Simulation summary

Within r2SCAN, MgCdGe₂P₄ (I-4) is found to have a square root of the c-axis mean-square displacement (MSD) of P at 298 K of 0.095 angstrom and an rms thermal displacement of P atoms normal to the c axis at 298 K of 0.089 angstrom.
Within r2SCAN, KCO₂N₃ (P2₁/c) is found to have a root-mean-square displacement of potassium atoms along a at 298 K of 0.144 angstrom, an rms displacement of K along the b axis at 298 K of 0.180 angstrom, a square root of the c-axis mean-square displacement (MSD) of K at 298 K of 0.180 angstrom, a root-mean-square displacement of carbon atoms along a at 298 K of 0.150 angstrom, an rms displacement of C along the b axis at 298 K of 0.173 angstrom and a square root of the c-axis mean-square displacement (MSD) of C at 298 K of 0.159 angstrom.
Within r2SCAN, PbCuP₂O₇ (P2₁/c) is found to have a root-mean-square displacement of phosphorus atoms along a at 298 K of 0.081 angstrom, an rms displacement of P along the b axis at 298 K of 0.071 angstrom, a square root of the c-axis mean-square displacement (MSD) of P at 298 K of 0.072 angstrom, a root-mean-square displacement of oxygen atoms along a at 298 K of 0.107 angstrom, an rms displacement of O along the b axis at 298 K of 0.095 angstrom and a square root of the c-axis mean-square displacement (MSD) of O at 298 K of 0.097 angstrom.
TaVO₄ (P2₁/c) was studied in r2SCAN+U, where its root-mean-square displacement of tantalum atoms along a at 298 K equals 0.061 angstrom, its rms displacement of Ta along the b axis at 298 K equals 0.061 angstrom, its square root of the c-axis mean-square displacement (MSD) of Ta at 298 K equals 0.061 angstrom, its root-mean-square displacement of vanadium atoms along a at 298 K equals 0.059 angstrom, its rms displacement of V along the b axis at 298 K equals 0.064 angstrom and its square root of the c-axis mean-square displacement (MSD) of V at 298 K equals 0.064 angstrom.